Q: What does r²SCAN+rVV10 give for CsEuBr₃ (Pnma)?
A: The nearest neighbours (Eu–Br) is 2.97 Å and the nearest neighbours (Cs–Br) is 3.62 Å.

Q: What does r²SCAN give for CuGaGeS₄ (I4̄)?
A: The nearest neighbours (Ge–S) is 2.24 Å, the nearest neighbours (Ga–S) is 2.29 Å and the nearest neighbours (Cu–S) is 2.30 Å.

Task: estimate the r²SCAN+rVV10 result for Li₂SrPaBr₈ (P1̄).
Answer: nearest neighbours (Li–Br) 2.49 Å, nearest neighbours (Pa–Br) 2.77 Å and nearest neighbours (Sr–Br) 2.98 Å

Q: What does r²SCAN give for Ba₈Bi₄Zr₃O₂₄ (I4/mmm)?
A: The nearest neighbours (Bi–O) is 2.00 Å, the nearest neighbours (Zr–O) is 2.08 Å and the nearest neighbours (Ba–O) is 2.82 Å.

Task: estimate the r²SCAN result for GdAgOSe (P4bm).
Answer: nearest neighbours (Gd–O) 2.27 Å and nearest neighbours (Ag–Se) 2.61 Å

Task: estimate the r²SCAN+U result for V2O3F3 (P1).
Answer: nearest neighbours (V–O) 1.61 Å and nearest neighbours (V–F) 1.86 Å

Q: What does r²SCAN give for CrFe₃Rh₆ (P2₁/m)?
A: The nearest neighbours (Cr–Rh) is 2.57 Å, the nearest neighbours (Fe–Rh) is 2.57 Å and the nearest neighbours (Rh–Rh) is 2.64 Å.

Q: What does r²SCAN+rVV10 give for C10H6Cl2N2O2 (P21/c)?
A: The nearest neighbours (C–H) is 1.08 Å, the nearest neighbours (C–N) is 1.29 Å, the nearest neighbours (C–O) is 1.37 Å and the nearest neighbours (C–Cl) is 1.81 Å.

Q: What does r²SCAN give for LaIr4In2Ge4 (I-42m)?
A: The nearest neighbours (Ir–Ge) is 2.38 Å, the nearest neighbours (Ir–In) is 2.74 Å and the nearest neighbours (La–Ge) is 3.21 Å.

Task: estimate the r²SCAN result for RaBi2F8 (C2/m).
Answer: nearest neighbours (Bi–F) 2.33 Å and nearest neighbours (Ra–F) 2.81 Å

Task: estimate the r²SCAN+U result for BiCu₃Cr₄O₁₂ (Im3̄).
Answer: nearest neighbours (Cu–O) 1.87 Å, nearest neighbours (Cr–O) 1.96 Å and nearest neighbours (Bi–O) 2.59 Å

Q: What does r²SCAN give for Cu₂AuZnAl (P2₁/m)?
A: The nearest neighbours (Cu–Cu) is 2.36 Å, the nearest neighbours (Cu–Al) is 2.49 Å, the nearest neighbours (Au–Al) is 2.55 Å and the nearest neighbours (Cu–Zn) is 2.57 Å.